Computed values

Crystal & Symmetry & System & Theory & Remark & Result \\
\hline
HfRhPtIn & F-43m & - & DFT-r2SCAN & - & L* (CIELAB colour) 66; redness (a*) -4; CIELAB b* -9; CIE 1976 a,b chroma 10 \\
Cd$_3$Te$_2$Se & Cc & temperature: 300 & Boltzmann equation in r2SCAN+rVV10 & - & BTE-calculated mean phonon thermal conductivity κ$_{ph}$ at 300 K using the r²SCAN functional 3.40 W/mK; 300 K lattice thermal conductivity (LTC) in the lowest-κ direction from r2SCAN Boltzmann transport calculations 3.05 W/mK; anisotropy factor κ$_{lat}$(max)/κ$_{lat}$(min) at T = 300 K from the BTE with the r2SCAN meta-GGA 1.19; ⟨Γ/ω⟩ (phonon BTE, r2SCAN, 300 K) 3.50 %; off-diagonal fraction κ$_{OD}$/κ$_L$ at 300 K (BTE, r2SCAN) 4.45 % \\
NiIr2Zn3 & Cmmm & 193Ir Mössbauer spectrum & DFT-r2SCAN & - & δ(Ir) relative to metallic Ir -1.06 mm/s \\
NaLi$_2$CuH$_4$ & I-42m & - & DFT-r2SCAN & - & avg. Bader charge (Na) 0.83 e; avg. Bader charge (Li) 0.87 e; avg. Bader charge (Cu) 0.11 e; avg. Bader charge (H) -0.67 e \\
Ca2VO3 & P-3m1 & temperature: 300, mass of: V, mass: 200.0 & Boltzmann equation in r2SCAN, with V's mass set to 200 & - & mean relative phonon linewidth at 300 K (BTE, r2SCAN, one element's mass changed) 1.05 %; off-diagonal share of the phonon thermal conductivity at 300 K from r2SCAN Boltzmann transport with one atomic species assigned a different mass 1.04 %; Γ$_{4ph}$/Γ$_{total}$ of heat-carrying phonons at 300 K (r2SCAN, BTE, mass of one element changed) 7.5 %; phonon mean free path at 50% cumulative lattice thermal conductivity at 300 K (BTE, r2SCAN, one element's mass changed) 41.9 nm \\
CaGaO(BO$_3$) & Ccc2 & - & DFT-r2SCAN & signs depend on the cell's orientation & d33 coefficient for second-harmonic generation -0.86 pm/V; d31 coefficient for second-harmonic generation 0.60 pm/V; d32 coefficient for second-harmonic generation 0.39 pm/V \\
Mg12In5Ga2 & C2/m & - & DFT-r2SCAN & - & ρλ along the worst axis 21.0 ×10⁻¹⁶ Ω m² \\
In$_3$Al$_2$N$_5$ & R-3m & neutral indium vacancy defect (Vac$_{\mathrm{In}}$) (site 1 of 2), periodic cell with 40 atoms & r2SCAN+D3(BJ)-ATM & - & net μ$_{spin}$ per cell 3 μ_B; largest atomic spin magnetic moment 0.428 μ_B \\
V6IrGa & Pm-3 & neutral V vacancy, V-rich & DFT-r2SCAN & - & formation enthalpy 2.82 eV \\
Nb$_2$Co$_3$Ga & P6$_3$/mmc & - & DFT-r2SCAN & - & stiffness coefficient c$_{11}$ 328 GPa; stiffness coefficient c$_{12}$ 137 GPa; stiffness coefficient c$_{13}$ 117 GPa; stiffness coefficient c$_{33}$ 300 GPa; stiffness coefficient c$_{44}$ 62.8 GPa \\
BaMnP & P4/nmm & - & HSEsol & doubtful: it relaxed to a cell whose proportions differ from the given one's by over 8%; without LO-TO splitting & ω$_{max}$(Γ) 270 cm⁻¹ \\
C6H3O3NI2 & P-1 & - & r2SCAN+rVV10 & - & Pugh's ratio B/G 1.87; longitudinal sound velocity v$_L$ 2.83 km/s; shear wave velocity 1.58 km/s; average sound velocity 1.76 km/s; Debye characteristic temperature 217 K; minimal lattice thermal conductivity (k$_{min}$) 0.57 W/mK \\